First-principles data

## K2BrF8 in C2/m
DFT-r2SCAN results
magnetisation: 0.059 T